DFT results

tetragonal Sr2MgGa in P4/mmm, #123 by DFT-r2SCAN → elastic constant (C11) 41.1 GPa, elastic constant (C12) 18.5 GPa, elastic constant (C13) 19.8 GPa, elastic constant (C33) 34.6 GPa, elastic constant (C44) 28.1 GPa, elastic constant (C66) 20.2 GPa
monoclinic ZrS3 in P21/m, #11 by r2SCAN+rVV10 → rms displacement along one axis at 298 K (Zr) 0.079 Å, rms displacement along one axis at 298 K (S) 0.096 Å